First-principles data

Q: What does r2SCAN+rVV10 give for AmIF (space group P4/nmm)?
A: The formation energy from the elements is -2.80 eV/atom.

Task: estimate the HSE06+SOC result for the junction between HgxMg1−xS (x = 0.3125) and InxAl1−xP (x = 0.625), (110) orientation, at the in-plane lattice constant of Hg0.3125Mg0.6875S (remark: this method failed a lab check: barrier for electrons).
Answer: conduction band offset of In0.625Al0.375P with respect to Hg0.3125Mg0.6875S 0.676 eV

Task: estimate the HSE06 result for MoHfSi2C4 (space group P3m1) (ε_biax = +2% in the (0001) plane, all other strains zero).
Answer: E_strain 14.22 meV per atom and mean in-plane normal stress in the tension-positive convention 8.944 GPa

Q: What does r2SCAN+U give for Ta2CuO6 (space group C2/m)?
A: The MFA critical temperature T_c is 21 K, the Weiss temperature θ_W is -17 K, the bandwidth of spin-wave excitations is 13 meV, the fastest spin-wave speed is 8.9 km/s and the lowest magnon velocity is 0.46 km/s.

Q: What does r2SCAN+SOC give for Li2BaMnV2O8 (space group P-3)?
A: The magnetocrystalline anisotropy energy per unit volume is 0.037 MJ/m³ and the anisotropy energy E_ani is 0.040 meV per magnetic atom.

Q: What does r2SCAN+rVV10 give for NpYSr2S6 (space group P2_1/c)?
A: The formation energy from the elements is -2.10 eV/atom.

Q: What does r²SCAN give for spinel Al2CdSe4?
A: The Bader volume averaged over Cd sites is 21.7 Å^3, the Bader volume averaged over Al sites is 5.7 Å^3 and the Bader volume averaged over Se sites is 31.8 Å^3.

Task: estimate the r2SCAN+rVV10 result for glassy Ti–Bi–O (30.5 at.% Ti, 3.4 at.% Bi and 66.1 at.% O) (remark: a learned potential made the glass).
Answer: constant-volume specific heat (harmonic approximation, 100 K) 0.213 J/g·K, constant-volume specific heat (harmonic approximation, 150 K) 0.339 J/g·K, constant-volume specific heat (harmonic approximation, 200 K) 0.440 J/g·K, constant-volume specific heat (harmonic approximation, 250 K) 0.516 J/g·K, constant-volume specific heat (harmonic approximation, 300 K) 0.572 J/g·K and constant-volume specific heat (harmonic approximation, 400 K) 0.644 J/g·K

Q: What does r2SCAN+SOC give for electrons as charge carriers in Ga2Th (space group P6/mmm) (remark: The undoped crystal's own electrons and holes change the coefficient by 10 μV/K or more up to 10²¹ per cm³ at 300 K, up to 10²¹ at 600 K and up to 10²¹ at 900 K, and the second set's often at heavier doping and lower temperature too. Those values hang on the overlap, and on giving electrons and holes the same relaxation time. r2SCAN can close a real gap)?
A: The Seebeck coefficient at 300 K and a carrier concentration of 1e+18 cm⁻³ is -37 μV K⁻¹, the Seebeck coefficient at 300 K and a carrier concentration of 1e+19 cm⁻³ is -37 μV K⁻¹, the Seebeck coefficient at 300 K and a carrier concentration of 1e+20 cm⁻³ is -36 μV K⁻¹ and the Seebeck coefficient at 300 K and a carrier concentration of 1e+21 cm⁻³ is -28 μV K⁻¹.

Task: estimate the r2SCAN+SOC result for positive charge carriers (holes) in Al14Ca11O32 (space group C2) (remark: The holes are so heavy that they may hop rather than move in bands, which the calculation assumes).
Answer: maximum S²σ/τ at 300 K 0.19 ×10¹⁰ W/(m K² s), maximum S²σ/τ at 600 K 0.13 ×10¹⁰ W/(m K² s) and maximum S²σ/τ at 900 K 0.21 ×10¹⁰ W/(m K² s)

Q: What does r²SCAN give for CsHoSe2O8 (space group P-3)?
A: The conduction-band effective mass parallel to the ab plane is 0.59 m_e and the m_e* along c is 0.72 m_e.

Q: What does r2SCAN+rVV10 give for C11H17F3N2O2 (space group P-1)?
A: The m_h at 11° to [100] is 1.9 m_e and the hole effective mass m_h* at 11° from the b* axis is 4.5 m_e.

Task: estimate the r²SCAN result for Zn3Ca (space group Cmcm).
Answer: color coordinate L* 82, a* 1, color parameter b* 1 and chroma (C*_ab) 2

Q: What does r2SCAN+SOC give for electrons as charge carriers in ZnGeSe2 (space group P3m1)?
A: The Seebeck coefficient at 900 K and a carrier concentration of 1e+18 cm⁻³ is -656 μV K⁻¹, the Seebeck coefficient at 900 K and a carrier concentration of 1e+19 cm⁻³ is -461 μV K⁻¹, the Seebeck coefficient at 900 K and a carrier concentration of 1e+20 cm⁻³ is -278 μV K⁻¹ and the Seebeck coefficient at 900 K and a carrier concentration of 1e+21 cm⁻³ is -128 μV K⁻¹.

Task: estimate the HSE06 result for RuAgNa2F8 (space group Cmmm).
Answer: theoretical E_g 1.39 eV

Task: estimate the HSE06 result for ordered Cs1.5K0.5LiP (space group Pm) (applied [001]–[010] shear of +1.12%).
Answer: theoretical E_g (direct) 1.645 eV